Calculated properties

[r²SCAN] Mn2Fe3In3 in Pmmm, #47: unit cell volume = 128.4 Å³, number of formula units Z = 1
[r2SCAN+rVV10] Fe(OH)Cl in P63mc: unit cell volume = 101.6 Å³, number of formula units Z = 2
[GGA-PBEsol] CoPt2NiSi4 in Pm, #6: unit cell volume = 105.5 Å³, number of atoms in the cell = 8
[r²SCAN] NaRaSF in R-3m, #166: unit cell volume (hexagonal axes) = 618.2 Å³, number of formula units Z = 6
[r2SCAN+rVV10] Ba2MnCu2 in P-3m1, #164: unit cell volume (5 atoms) = 155.2 Å³
[GGA-PBE] NdMn9Si2 in I4_1/amd, #141: unit cell volume (Z = 4) = 618.2 Å³
[Stillinger-Weber (force field)] CdZnSeTe in P3m1, #156: unit cell volume = 111.3 Å³, number of formula units Z = 1
[PET-MAD-S 1.6 (machine-learned potential)] CsBrF2 in C2/m, #12: unit cell volume (Z = 2) = 245.2 Å³
[r2SCAN+SOC] InGa2BSb4 in R3m, #160: unit cell volume (hexagonal axes) = 663.5 Å³, number of formula units Z = 3
[r²SCAN] MnRhIrGe in P4/nmm: unit cell volume = 111.0 Å³, number of atoms in the cell = 8
[r²SCAN] Ga7As2Sb5 in R3m, #160: unit cell volume (hexagonal axes) = 1138 Å³, number of formula units Z = 3
[GGA-PBEsol] CaMg6Zn6 in P6/mmm, #191: unit cell volume = 239.1 Å³, number of formula units Z = 1
[PET-OMAD-S (machine-learned potential)] ordered NbSe0.75S0.25 in P-6m2, #187: unit cell volume (8 atoms) = 133.8 Å³, volume per atom = 16.73 Å³
[r²SCAN] BaSr3Pd in Pm-3m: unit cell volume = 233.0 Å³, number of formula units Z = 1, volume per atom = 46.61 Å³
[DFT-LDA] SnAsSe in Pnna: unit cell volume (24 atoms) = 649.1 Å³, volume per atom = 27.05 Å³
[r2SCAN+D3(BJ)] NbV2Sn in Ama2, #40: unit cell volume (16 atoms) = 256.8 Å³
[HSE12] Ta2MnFeIr2Al2 in P-4m2, #115: unit cell volume = 112.5 Å³, number of atoms in the cell = 8
[r²SCAN] BC6 in R-3m, #166: unit cell volume (hexagonal axes, Z = 6) = 249.5 Å³
[GFN1-xTB (tight binding)] InGa5NP4As in R3: unit cell volume (hexagonal axes, 36 atoms) = 768.9 Å³, volume per atom = 21.36 Å³
[r2SCAN+rVV10] LiCuCl2 in C2/m, #12: unit cell volume = 148.6 Å³, number of formula units Z = 2
[GGA-PBEsol] Mg3Hf3Ir3In2Ga in Imm2, #44: unit cell volume (24 atoms) = 406.9 Å³
[MACE-MPA-0 (machine-learned potential)] ScPtSn in P63mc: unit cell volume (6 atoms) = 126.0 Å³
[r²SCAN] RbMg6(BF4)F12 in C2/m: unit cell volume (96 atoms) = 1285 Å³
[GFN1-xTB (tight binding)] ordered Hf0.25Ti0.75O2 in Immm, #71: unit cell volume = 232.9 Å³, number of atoms in the cell = 24, volume per atom = 9.705 Å³
[LDA+U] HfVO4 in P-4m2: unit cell volume = 58.48 Å³, number of atoms in the cell = 6
[GGA-PBE] cuprite cuprous oxide: unit cell volume = 79.98 Å³, number of atoms in the cell = 6
[r²SCAN] LaPdSn in P-6m2: unit cell volume = 75.89 Å³, number of formula units Z = 1
[r²SCAN] HfGaS in P4/nmm: unit cell volume (6 atoms) = 104.3 Å³
[PET-OMAD-S (machine-learned potential)] BeAu in Pm-3m, #221: unit cell volume (Z = 1) = 25.13 Å³
[r²SCAN] silver(II) oxide in Pm-3n, #223: unit cell volume = 208.0 Å³, number of atoms in the cell = 16
[GGA-PBEsol] TaAg3 in Pm-3m, #221: unit cell volume = 68.58 Å³, number of atoms in the cell = 4
[r²SCAN] AgTaS3 in Cmcm, #63: unit cell volume = 372.6 Å³, number of atoms in the cell = 20, volume per atom = 18.63 Å³